Computed values

r2SCAN+SOC run on SnSi4Ge2C in #8 finished: formation energy referenced to the Cm phases of SnSi6C and SnGe6C = 7.909 meV per atom